[B3LYP] tetragonal ZrSi₁₅S₃₂ (I4̄, #82): magnetic moment = 0.00 μB/formula unit
[DFT-r2SCAN] rhombohedral ZnCo₈Y₃ (R3m, #160): magnetic moment = 10.2 μB/formula unit